First-principles data

r2SCAN+rVV10 gives C12H16N6O10 [No. 2] a C11 of 78.0 GPa, a C12 of 53.6 GPa, a C13 of 12.9 GPa, a C22 of 57.5 GPa, a C23 of 17.0 GPa and a C33 of 58.2 GPa. r2SCAN+U predicts that KAg2FeV2O8 [No. 147] has a C11 of 168 GPa, a C12 of 85.8 GPa, a C13 of 65.8 GPa, a C33 of 94.7 GPa, a C44 of 26.5 GPa and a C14 of -6.8 GPa. r2SCAN+rVV10 gives ZnAl2Te3Se [No. 1] a C44 of 33.0 GPa, a C55 of 33.0 GPa, a C66 of 32.0 GPa, a C14 of 0.3 GPa, a C15 of -4.3 GPa and a C16 of 3.2 GPa. r2SCAN+U predicts that Mn2ZrO6 [C2/m] has a C44 of 112 GPa, a C55 of 127 GPa, a C66 of 58.6 GPa, a C15 of 3.0 GPa, a C25 of 20.3 GPa and a C35 of -39.9 GPa. r2SCAN+rVV10 predicts that C7H7NO3 [No. 2] has a C44 of 3.8 GPa, a C55 of 9.4 GPa, a C66 of 3.6 GPa, a C14 of -2.2 GPa, a C15 of 5.3 GPa and a C16 of -3.7 GPa. DFT-r2SCAN predicts that Mg10Ir19B16 [No. 217] has a C11 of 286 GPa, a C12 of 177 GPa and a C44 of 81.1 GPa. DFT-r2SCAN predicts that Ba2Hg3Pd7O14 [No. 12] has a C46 of 0.3 GPa. DFT-r2SCAN gives Rb5Co2O4 [No. 2] a C45 of -0.3 GPa, a C46 of -0.5 GPa and a C56 of 1.6 GPa. DFT-r2SCAN predicts that Zr2Pd3Au3 [No. 155] has a C11 of 215 GPa, a C12 of 130 GPa, a C13 of 165 GPa, a C33 of 178 GPa, a C44 of 73.0 GPa and a C14 of 48.0 GPa. DFT-r2SCAN predicts that ZrNiCuGa [No. 216] has a C11 of 195 GPa, a C12 of 136 GPa and a C44 of 62.3 GPa. r2SCAN+U predicts that szomolnokite (FeSO4·H2O) [C2/c] has a C11 of 127 GPa, a C12 of 59.2 GPa, a C13 of 35.1 GPa, a C22 of 70.7 GPa, a C23 of 25.7 GPa and a C33 of 68.6 GPa. r2SCAN+rVV10 predicts that K2TlGdI6 [No. 5] has a C44 of 2.7 GPa, a C55 of 6.0 GPa, a C66 of 2.3 GPa, a C15 of -3.7 GPa, a C25 of 3.2 GPa and a C35 of -0.4 GPa.